Compound  Symmetry  System  Method  Remark  Result
beta-silicon nitride  P63/m  In-on-Si substitution (InSi)  DFT-HSE06  further charges may be stable  acceptor ionization energy (0/-) 0.67 eV; (0/-) charge transition level below the CBM 5.10 eV
half-Heusler HfNiSn  F-43m  B on Sn's site  r²SCAN with HSE06 band edges  -  acceptor ionization energy (0/-) 0.03 eV; (0/-) charge transition level below the CBM 0.43 eV
Ca4TiN4  P-1  vacant N site (VN), site 2i at 0.03 0.29 0.89  DD-RSH-CAM  further charges may be stable  (3+/+) charge transition level above the VBM 1.10 eV; (3+/+) charge transition level below the CBM 1.74 eV; (+/0) charge transition level above the VBM 2.67 eV
SrY2S4  Cmcm  N on S's site, site 8f at 0 0.27 0.61  DFT-HSE06  further charges may be stable  (3+/0) charge transition level above the VBM 0.49 eV; (3+/0) charge transition level below the CBM 1.75 eV; acceptor ionization energy (0/-) 0.56 eV; (0/-) charge transition level below the CBM 1.68 eV
CdPdF6  R-3  Li-on-Cd substitution (LiCd)  r²SCAN with HSE06 band edges  further charges may be stable  acceptor ionization energy (0/-) 1.36 eV; (0/-) charge transition level below the CBM 2.72 eV
HfGe2O6  C2/c  O self-interstitial (O_i)  DFT-HSE06  further charges may be stable  (2+/+) charge transition level above the VBM 1.56 eV; (2+/+) charge transition level below the CBM 4.40 eV; (+/0) charge transition level above the VBM 1.62 eV; donor ionization energy (+/0) 4.34 eV; (0/2-) charge transition level above the VBM 3.39 eV; (0/2-) charge transition level below the CBM 2.58 eV
CaMg3SiN4  I41/a  Sm-on-Ca substitution (SmCa)  r²SCAN with HSE06 band edges  further charges may be stable; 4f levels left out  (+/0) charge transition level above the VBM 3.18 eV; donor ionization energy (+/0) 0.53 eV
olivine-type Ca2SiSe4  -  interstitial H atom (H_i)  r²SCAN+rVV10 with HSE06 band edges  -  (+/-) charge transition level above the VBM 1.81 eV; (+/-) charge transition level below the CBM 1.65 eV
CdSiP2  I-42d  interstitial P  r²SCAN with HSE06 band edges  -  (2+/+) charge transition level above the VBM 0.28 eV; (2+/+) charge transition level below the CBM 1.74 eV; (+/0) charge transition level above the VBM 0.84 eV; donor ionization energy (+/0) 1.17 eV; acceptor ionization energy (0/-) 1.44 eV; (0/-) charge transition level below the CBM 0.57 eV
zinc hexafluorostannate  R-3  O-on-F substitution (OF)  DFT-HSE06  -  (+/0) charge transition level above the VBM 1.01 eV; donor ionization energy (+/0) 5.35 eV; acceptor ionization energy (0/-) 4.05 eV; (0/-) charge transition level below the CBM 2.31 eV
B-type yttria  -  F-on-O substitution (FO), site 4i at 0.03 0 0.66  DD-RSH-CAM  -  (+/0) charge transition level above the VBM 6.20 eV; donor ionization energy (+/0) 0.72 eV; acceptor ionization energy (0/-) 6.36 eV; (0/-) charge transition level below the CBM 0.56 eV
LaInGeS4  P21  vacant Ge site (VGe)  r²SCAN+rVV10 with HSE06 band edges  -  (-/2-) charge transition level above the VBM 0.56 eV; (-/2-) charge transition level below the CBM 1.61 eV
YBiO3  Pnma  Sn-on-Bi substitution (SnBi)  DFT-HSE06  -  (+/-) charge transition level above the VBM 2.01 eV; (+/-) charge transition level below the CBM 1.93 eV
BN  F-43m  C on B's site next to O on N's site  DFT-HSE06  C_B–O_N(-3) has rearranged away from the named sites; some electrons of C_B–O_N(-3) may be the host's own  (-/3-) charge transition level above the VBM 5.76 eV; (-/3-) charge transition level below the CBM 0.03 eV
Sr2TiO3F2  P4/nmm  vacant Ti site (VTi)  r²SCAN with HSE06 band edges  -  (-/2-) charge transition level above the VBM 1.61 eV; (-/2-) charge transition level below the CBM 2.35 eV; (2-/3-) charge transition level above the VBM 2.13 eV; (2-/3-) charge transition level below the CBM 1.83 eV; (3-/4-) charge transition level above the VBM 3.00 eV; (3-/4-) charge transition level below the CBM 0.96 eV
rutile TiO2  P42/mnm  Al on Ti's site next to Mg on Ti's site  DFT-r2SCAN  sensitive to the host's soft mode; the host may rearrange around Al_Ti–Mg_Ti(+1)  (+/0) charge transition level above the VBM -0.36 eV
Ge4Se3S  P-1  Ga on Ge's site, site 2i at 0.24 0.87 0.38  r²SCAN+rVV10 with HSE06 band edges  -  (+/0) charge transition level above the VBM 0.31 eV; donor ionization energy (+/0) 1.15 eV; acceptor ionization energy (0/-) 0.45 eV; (0/-) charge transition level below the CBM 1.00 eV
ordered Hf0.5Zr0.5O2  Pc  Sc–Ti complex (ScHf–TiHf), an ordered alloy  DFT-r2SCAN  the host may rearrange around Sc_Hf–Ti_Hf(+1)  (+/0) charge transition level above the VBM -0.13 eV
C8H8Cu2N8  P21/c  O-on-N substitution (ON), site 4e at 0.06 0.2 0.72  DFT-HSE06  -  (+/0) charge transition level above the VBM 2.50 eV; donor ionization energy (+/0) 1.59 eV
α-silver aluminum oxide  -  O self-interstitial (O_i)  r²SCAN with HSE06 band edges  further charges may be stable  acceptor ionization energy (0/-) 2.28 eV; (0/-) charge transition level below the CBM 0.52 eV; (-/2-) charge transition level above the VBM 2.33 eV; (-/2-) charge transition level below the CBM 0.48 eV
Cu2HgSiSe3S  Cm  Al on Si's site  r²SCAN with HSE06 band edges  -  acceptor ionization energy (0/-) 0.05 eV; (0/-) charge transition level below the CBM 1.03 eV
CaGe2O5  P-1  La on Ca's site  r²SCAN with HSE06 band edges  further charges may be stable  (+/0) charge transition level above the VBM 4.58 eV; donor ionization energy (+/0) 0.04 eV
Bi6ZnO7(PO4)2  C2  F-on-O substitution (FO), site 4c at 0.07 0.91 0.71  DFT-HSE06  -  (+/-) charge transition level above the VBM 3.66 eV; (+/-) charge transition level below the CBM 0.39 eV
ordered ZnTe0.5S0.5  Cm  Cr-on-Zn substitution (CrZn), site 2a at 0 0 0  r²SCAN with HSE06 band edges  -  (+/0) charge transition level above the VBM 0.31 eV; donor ionization energy (+/0) 1.79 eV; acceptor ionization energy (0/-) 1.50 eV; (0/-) charge transition level below the CBM 0.60 eV